Computed values

compound	space group	functional	E_g^dir − E_g (DD-r2SCANH) [eV]
Ag2TiSe3	C2/m	DD-r2SCANH with spin-orbit coupling	0.16